DFT results

1L-WSi2N4 supported on Ru(10-10) by r²SCAN+rVV10 -> work of adhesion W_adh for rigid separation 0.562 J/m², interfacial spacing 2.77 angstrom, work function Φ of the contact 4.88 eV, vacuum-level shift ΔE_vac upon sheet adsorption -1.29 eV
Zn6Ga12Sn (space group R-3m) by r2SCAN meta-GGA -> small-sphere absorption in water over the 400–700 nm range 5.3 μm²/μm³, small-sphere absorption in water over the 700–1350 nm range 1.2 μm²/μm³
Mn2PS6 (space group P-31m), at 300 K by r²SCAN+rVV10 -> median free path ℓ of the phonons that carry heat 70 nm, median vg (heat carriers) 3.7 km s⁻¹, median phonon scattering time for heat-carrying modes 16 ps
LaCo2B2 (space group I4/mmm), -3% biaxial strain in the (001) plane, other dimensions held by r2SCAN meta-GGA -> ρλ along the c-axis 10.85 10⁻¹⁶ Ω m², energy difference ΔE with respect to the unstrained lattice 31.22 meV per atom, mean in-plane stress (negative in compression) -13.26 GPa
AgInSiSe4 (space group I-4), (001) surface by r²SCAN+rVV10 -> surface energy γ 0.36 J/m²
AlP3 (space group R-3m) by r2SCAN meta-GGA -> solar energy absorption of an opaque layer 55 %, visible light transmittance of a 10 nm film 22 %, hyperbolic window width 0.00 eV, average interband dielectric loss factor ε″ over the 800–2500 nm band 0.81
Li2BeGeS4 (space group Pna21) by r2SCAN meta-GGA -> BTE-calculated LTC along the a axis at 300 K using r2SCAN 8.25 W/mK, lattice contribution to the thermal conductivity along b at 300 K (Boltzmann transport, r2SCAN meta-GGA) 8.92 W/mK, κL,c(300 K) from DFT (r2SCAN) + phonon BTE 12.60 W/mK, phonon mean-free-path at a normalised accumulated thermal conductivity of 0.5 at 300 K (Peierls–Boltzmann equation, r²SCAN) 110.9 nm, isotopically pure average lattice thermal conductivity at 300 K (r2SCAN, BTE) 10.20 W/mK, r2SCAN BTE 4ph share of heat-carrying phonon scattering at T = 300 K 6.9 %
(100)-oriented Al3O3N surface (space group Pnma), half a layer of Al2O2 termination above AlON by r2SCAN meta-GGA -> filled surface-state level above Ev 1.07 eV, unoccupied surface-state position below the conduction band edge 1.68 eV, average surface stress (fxx + fyy)/2 (positive in tension) 0.6 N/m
RaCa2(CO3)2F2 (space group Cmcm) by r2SCAN meta-GGA -> closest C–O contact distance 1.28 angstrom, closest Ca–F contact distance 2.30 angstrom, closest Ra–F contact distance 2.80 angstrom
FeRu2 (space group Cmcm), double counting: fixed, bands: pbesol, kelvin: 600 by PBEsol+DMFT at 600 K with a fixed double counting -> magnetic-ion character at the poorer band edge in DMFT, set to 0 if gapless or if a wide band determines the gap 0.00 %
dhcp Y (space group P63/mmc) by r2SCAN meta-GGA -> number of 4d electrons per yttrium atom in filled states 2.0, centre of gravity of the occupied Y 4d states with respect to the Fermi energy -0.96 eV
Sr2Pd6SiSb (space group C2/m) by r2SCAN meta-GGA -> ⟨V_Bader⟩(Sr) 19.8 Å³, ⟨V_Bader⟩(Pd) 22.9 Å³, ⟨V_Bader⟩(Si) 12.9 Å³, ⟨V_Bader⟩(Sb) 26.0 Å³
KRhTe2 (space group P-3m1), (10-10) surface, 17.7 Å film by HSE03+SOC -> E_vac − E_CBM 3.54 eV
Li2FeO2 (space group C2/m) by r²SCAN+U shifted to the HSE06 gap -> optical absorption edge at 1 μm⁻¹ (direct transitions only) 4.10 eV, calculated absorption edge offset above Eg 0.83 eV, optical absorption edge at 10 μm⁻¹ (direct transitions only) 4.96 eV, direct contribution to the absorption coefficient at 589 nm 0.00 per μm, theoretical maximum power conversion efficiency of a 0.5 μm thick solar cell from direct absorption 0.3 %
VMo2Mn5B2 (space group P4/mbm) by r2SCAN meta-GGA -> number of 3d electrons per vanadium atom in filled states 4.0, centre of gravity of the occupied V 3d states with respect to the Fermi energy -2.23 eV, number of 4d electrons per molybdenum atom in filled states 5.2, centre of gravity of the occupied Mo 4d states with respect to the Fermi energy -2.91 eV, number of 3d electrons per manganese atom in filled states 5.8, centre of gravity of the occupied Mn 3d states with respect to the Fermi energy -2.59 eV
V on ZnS(001) by r2SCAN meta-GGA -> specific interface energy γi -0.0444 J/m²